Simulation summary

NbZn2Al (P4/mmm) by r2SCAN (remark: metallic, and in good metals electrons carry most of the heat) → electron thermal conductivity ke at 300 K (WF law) 99 W/(m K), Pugh's ratio B/G 1.48, longitudinal sound velocity vL 6.14 km s⁻¹, transverse acoustic velocity 3.66 km s⁻¹, average sound speed v_avg 4.05 km s⁻¹, Debye characteristic temperature 489 K, minimum phonon thermal conductivity 1.2 W/(m K)
BaGe (barium monogermanide) (I41/amd) by r2SCAN → average Bader charge of Ba 1.16 e, average Bader charge of Ge -1.16 e
PdAu4Al (Amm2) by r2SCAN → calculated band-gap energy 0.00 eV
SrRh2B2 (Fddd) by r2SCAN → ρ_calc 6.93 g/cc, energy relative to competing phases -39 meV atom⁻¹, E_coh per atom 5.64 eV per atom, total density of states (TDOS) at EF 0.18 per eV per atom